Simulation summary

GaAl2As3 (Cc, no. 9)
functional: r²SCAN
high-frequency dielectric constant ε∞: 9.15
ε_ion: 2.02
real part of the refractive index: 3.02
Δn: 0.004
reflectivity below the band gap: 0.253
electronic polarizability: 23.9 Å³ per formula unit